According to HSE06, CuAgNb<sub>2</sub>O<sub>6</sub> [P2<sub>1</sub>, No. 4] (remark: doubtful: it includes the strain energy of another functional's geometry) has an energy relative to the composition-weighted average of CuNbO<sub>3</sub> and AgNbO<sub>3</sub> in their P21/c forms of 21.92 meV/atom.